Calculated properties

[r2SCAN, from the optical spectrum] TiNb2S9 (P21/m): conduction-electron plasma energy = 4.53 eV
[DFT (r2SCAN)] La2Rh3AlSi4 (P-4m2): 5d orbital population per La atom (occupied states) = 2.2, centre of gravity of the occupied La 5d states with respect to the Fermi energy = -2.65 eV, 4f orbital population per La atom (occupied states) = 0.2, centre of gravity of the occupied La 4f states with respect to the Fermi energy = -1.87 eV, 4d orbital population per Rh atom (occupied states) = 8.4, centre of gravity of the occupied Rh 4d states with respect to the Fermi energy = -2.79 eV
[DFT (r2SCAN)] hP16-tungsten triboride: EFG tensor eigenvalue V_zz for B = 0.68 ×10²¹ V/m², asymmetry parameter η of the B EFG tensor = 0.34, B quadrupolar coupling magnitude = 0.663 MHz, highest nuclear quadrupole resonance frequency of boron = 0.338 MHz
[r2SCAN+rVV10] ammoniated mercury (Hg(NH2)Cl) (Pmma): phonon cutoff frequency = 3380 cm⁻¹, highest long-wavelength LO phonon frequency ω_LO = 3377 cm⁻¹, average phonon frequency = 853 cm⁻¹, Debye temperature from the mean phonon frequency = 1636 K, largest gap in the phonon spectrum = 1696 cm⁻¹, zero-point energy = 158.6 meV atom⁻¹
[DFT (PBEsol)] SiGe (I-4), cell parameters taken from SiSn: incompressibility = 24 GPa
[r2SCAN+rVV10] C20H24Br2N8O6S2 (P-1): ΔE_hull = 221 meV atom⁻¹, atomisation energy per atom = 4.70 eV/atom, density ρ = 1.79 g/cm^3
[r2SCAN+rVV10] trigonal PtSe2(0001)/cubic Sc2O3(110): closest atomic contact across the interface = 2.84 Å, interfacial dipole energy = 0.387 eV
[DFT (r2SCAN)] Co7Ga3 (C2/m) (remark: metallic, and in good metals electrons carry most of the heat): bulk modulus divided by modulus of rigidity = 2.07, longitudinal elastic wave velocity (v_l) = 5.82 km s⁻¹, shear wave velocity = 3.15 km s⁻¹, average elastic wave velocity v_m = 3.52 km s⁻¹, Debye temperature T_D = 463 K, theoretical minimum κ_L = 1.3 W/(m·K)
[DFT (r2SCAN)] BaPdZn2 (R3m): CIE 1976 lightness = 83, a* (CIELAB colour) = -4, CIELAB b* = 14, metric chroma C*_ab = 14
[DFT (r2SCAN)] MgTiSiO5 (Cc): low-frequency dielectric constant = 39.9
[PBEsol+D3(BJ)] Ga2GeSe (I-42d): heat of formation = -0.24 eV/atom
[DFT (r2SCAN)] Hf3NbC4 (P4/mmm), cell parameters taken from Hf3ZrC4: nearest-neighbor distance averaged over all atoms = 2.302 Å, mean bond length between the Nb site and its 6 nearest neighbours = 2.312 Å
[DFT (r2SCAN)] orthorhombic potassium niobate: min. optical phonon freq. at Γ (imag. as negative) = -41.43 cm⁻¹, mean electronic dielectric constant ε_∞ = 4.897, long-wavelength index of refraction (isotropic average) = 2.213 [experimental value: electronic permittivity 4.5 (single crystal, at 1060 nm, square of refractive index at 1.06 um), refractive index 2.3]
[DFT (r2SCAN)] KTaO3 (R-3): VRH shear modulus G = 36.96 GPa, VRH-averaged elastic modulus E = 96.76 GPa, E − E(Pm-3m) = 53.54 meV atom⁻¹, Poisson's ratio (Voigt–Reuss–Hill average) = 0.309, polycrystalline P-wave velocity = 4.790 km s⁻¹ [experimental value: KTaO3 (Pm-3m): shear modulus 124 GPa, Young's modulus 316 GPa, Poisson's ratio 0.27]
[r2SCAN+SOC] Ti3ZrBi2P2 (P3m1), P3m1 order with 27% unlike pairs: electronic density of states near the Fermi level (within about 0.4 eV) = 0.494 states/eV per atom
[r2SCAN+rVV10] C12H9CoO4 (C2/c): hole effective mass along a direction 8° from [10−1] = 8.2 m_e, effective hole mass at right angles to that direction = 10 m_e